Computed values

GFN1-xTB (tight binding) predicts that PtS2 in R-3m (remark: doubtful: it relaxed to a cell whose proportions differ from the given one's by over 8%) has a cell volume (hexagonal axes, Z = 6) of 306.8 Å³ and a volume per atom of 17.04 Å³.
DFT-HSE06 gives Ba$_{2}$AgSbO$_{6}$ in I4/m a volume of the unit cell of 290.2 Å³ and a number of atoms in the cell of 20.
DFT-r2SCAN gives spinel CdGa2O4 in Fd-3m a cell volume V (56 atoms) of 645.0 Å³.
SevenNet-0 (machine-learned potential) predicts that ZnCrSi$_{4}$O$_{10}$ in P4/ncc has a conventional cell volume of 803.8 Å³ and a number of atoms in the cell of 64.
DFT (LDA) predicts that Mg$_{2}$NiSi in P6$_{3}$/mmc has a cell volume (Z = 2) of 120.1 Å³ and a volume per atom of 15.01 Å³.
DFT-PBEsol gives SnGeSeTe in R3m a cell volume (hexagonal axes) of 316.4 Å³, a number of atoms in the cell of 12 and a volume per atom of 26.37 Å³.
DFT-PBEsol gives NaAgBr$_{2}$ in P3m1 a cell volume (12 atoms) of 293.0 Å³.
DFT-r2SCAN predicts that LiSH in Ama2 has a cell volume (12 atoms) of 186.9 Å³ and a volume per atom of 15.58 Å³.